Simulation summary

Calculations on LaCr2P2 (No. 139) with r²SCAN yield a bulk modulus of 84 GPa. With r²SCAN, we obtain for Li3MnO4 (No. 31) a bulk modulus of 71 GPa. Calculations on RbCuPS4 (No. 140) with r2SCAN+rVV10 yield a bulk modulus of 18 GPa. Calculations on ScMg2Zn (No. 216) with r²SCAN yield a bulk modulus of 57 GPa. Calculations on LaSn2 (Cmcm) with r²SCAN yield a bulk modulus of 50 GPa. Calculations on ScHf2N3 (No. 71) with r²SCAN yield a bulk modulus of 260 GPa. With r2SCAN+rVV10, we obtain for C10H12CdN10O12 (P-1) a bulk modulus of 26 GPa. Calculations on ScMnNiP2 (I-4m2) with r²SCAN yield a bulk modulus of 134 GPa. With r²SCAN, we obtain for Heusler FeCo2Ga (pressure: 6 GPa) a bulk modulus of 232 GPa. With r²SCAN, we obtain for Ca2ScO3 (No. 71) a bulk modulus of 138 GPa. Calculations on Eu2BN2Br (No. 166) with r²SCAN yield a bulk modulus of 52 GPa. Calculations on MgPdGa (No. 107) with r²SCAN yield a bulk modulus of 95 GPa. With MACE-MPA-0 (machine-learned potential), we obtain for Y3LuCo4C4 (No. 121) a bulk modulus of 149 GPa. Calculations on tau-Ni23B6 with r²SCAN yield a bulk modulus of 239 GPa. With r2SCAN+rVV10, we obtain for Bi2Ti2O7 (No. 46) a bulk modulus of 128 GPa. Calculations on NaBaWMoO6 (No. 216) with r2SCAN+U yield a bulk modulus of 169 GPa. Calculations on monoclinic TmNbO4 with r²SCAN yield a bulk modulus of 164 GPa. With r2SCAN+rVV10, we obtain for Ba3As2P (No. 189) a bulk modulus of 39 GPa. With r2SCAN+U, we obtain for Ca3YTi4O12 (No. 6) a bulk modulus of 188 GPa. Calculations on Mo2RhCo (No. 47) with PBEsol yield a bulk modulus of 289 GPa. Calculations on V (No. 229) with revPBE yield a bulk modulus of 176 GPa. Experimentally, it has a bulk modulus of 158 GPa. Calculations on Mo2RhNi (Pmmm) with r²SCAN yield a bulk modulus of 271 GPa. Calculations on CsIrTe2 (No. 166) with SevenNet-l3i5 (machine-learned potential) yield a bulk modulus of 48 GPa. Calculations on ZrTiSe (No. 129) with r²SCAN yield a bulk modulus of 85 GPa.